First-principles data

Calculations on Sr3Ga4Sn2 (space group C2/m) with DFT (r2SCAN) yield a permittivity at 633 nm (ε1) of 12 and a permittivity at 633 nm (ε2) of 24. Calculations on HgZnMg₄As₄ (space group P3m1) (1 + 1 superlattice) with r²SCAN+D3(BJ) yield an energy of formation of -0.52 eV/atom. Calculations on AgCuSc (space group P4/nmm) with DFT (r2SCAN) yield a colour CIELAB (L*) of 77, a colour CIELAB (a*) of -7, a colour CIELAB (b*) of 7 and a colour CIELAB (C*) of 11. Calculations on hexagonal NiCsF₃ (space group P6₃/mmc) with r²SCAN+U yield a mean electron mass of 31.00 m_e. Calculations on Ac₂NdTl₃Te₆ (space group C2/m) with r²SCAN+rVV10 yield an energy of formation of -1.30 eV/atom. With DD-RSH-CAM, we obtain for a vacancy on the tellurium sublattice (VTe) in alpha-MoTe₂ a transition level above valence band (0/-1) of 0.45 eV and a transition level below conduction band (0/-1) of 0.69 eV. With r²SCAN+rVV10, we obtain for a TiAl (110) (P4/mmm)/Rb₃AuO (100) (Pm3̄m) stack an interface dipole of 2.68 eV. With DFT (r2SCAN), we obtain for ZnCrHf₂ (space group P4/mmm) a unscreened plasma energy of free electrons of 3.71 eV, a least unscreened plasma energy over polarisations of 2.89 eV, a lowest plasmon of 17.37 eV, a sunlight absorbed by an opaque piece of 48 %, a daylight through a 10 nm film of 22 % and a width of hyperbolic range of 0.00 eV. Calculations on InAsSSe₂ (space group P3m1) with r²SCAN+rVV10 yield a lattice constant a of 3.823 Å, a lattice constant c of 9.225 Å, a density of 5.399 g/cm³, a mean distance to the nearest neighbour of 2.650 Å and a mean distance from S to its 6 nearest neighbours of 2.773 Å. With hybrid DFT (HSE06), we obtain for Ca₄AsSeSCl (space group I4̄m2) (remark: doubtful: it includes the strain energy of another functional's geometry) an energy of mixing from Ca4AsS2Cl and Ca4AsSe2Cl in the I4/mmm structure of 1.383 meV/atom. Calculations on Bi₃InBa₃ (space group Cmce) with r²SCAN+rVV10 yield an elastic constant (C44) of 12.0 GPa, an elastic constant (C55) of 10.1 GPa and an elastic constant (C66) of 12.3 GPa. With hybrid DFT (HSE06), we obtain for chalcopyrite GaAlAs2 (space group I-42d) a computed least direct gap of 2.08 eV, a density of 4.46 g/cm³ and an energy above competing phases of 4 meV/atom. With r²SCAN with HSE06 band edges, we obtain for the oxygen self-interstitial (Oᵢ) in moganite (SiO₂) (space group C2/c) a transition level above valence band (+1/0) of 1.02 eV, a transition level below conduction band (+1/0) of 6.75 eV, a transition level above valence band (0/-1) of 3.80 eV, a transition level below conduction band (0/-1) of 3.98 eV, a transition level above valence band (-1/-2) of 4.74 eV and a transition level below conduction band (-1/-2) of 3.04 eV. Calculations on CoFeMn₁₄ (space group P4/mmm) with DFT (r2SCAN) yield a log moment slope with log volume of 0.79 and a hydrostatic bulk modulus of 75.0 GPa. With DFT (r2SCAN), we obtain for AlGaNb₂ (space group P2₁/m) a permittivity at 633 nm (ε1) of 2.9 and a permittivity at 633 nm (ε2) of 20. With r²SCANh, we obtain for CuPN2 (space group I-42d) an energy of formation of -0.32 eV/atom. Calculations on CuLaO₂ (space group P6₃/mmc) with DFT-PBEsol yield an energy of formation of -2.33 eV/atom. Calculations on a (10-10) film of Rb2AgRhCl6 (about 12 Å thick (on the ordered crystal's own axes), with K for the outermost Rb) with hybrid DFT (HSE06) yield a computed band gap of 2.95 eV. With r²SCAN with HSE06 band edges, we obtain for a vacancy on the gallium sublattice (VGa) in TaGaSr₂O₆ (space group I4/m) (in the growth that favours it most) a formation energy with Fermi level at valence band top (charge +1) of 4.19 eV, a formation energy with Fermi level at valence band top (charge 0) of 5.71 eV, a formation energy with Fermi level at valence band top (charge -1) of 7.51 eV and a formation energy with Fermi level at valence band top (charge -3) of 9.11 eV. Calculations on YNi6Si4 (space group P-6m2) with DFT (r2SCAN) yield a bulk modulus of 186 GPa. Calculations on CdHfO3·H2O (space group Amm2) with r²SCAN+rVV10 yield a computed band gap of 3.20 eV. With r²SCAN+rVV10, we obtain for PdNpI6 (space group C2/m) a sizes of spin moments (with spin-orbit coupling, Np) of 3.01 μB. Calculations on GaTl₂RbF₆ (space group P2₁/c) with DFT (r2SCAN) yield a volume of 18.2 Å³/atom. Calculations on the selenium–hydrogen complex (Se_S–Hᵢ) in 2H-MoS₂ with DFT (r2SCAN) yield a transition level above valence band (+1/0) of 0.72 eV and a transition level above valence band (0/-1) of 0.82 eV.